DFT results

monoclinic silver gold phosphide (AgAuP3) [C2/m, no. 12] / DFT-r2SCAN / Ag-projected mean phonon frequency 92 cm^-1 / Au-projected mean phonon frequency 77 cm^-1 / P-projected mean phonon frequency 319 cm^-1
cubic Th-Pt-Pb compound ThPtPb [F-43m, no. 216] / DFT-r2SCAN / volume per atom 27 Å³/atom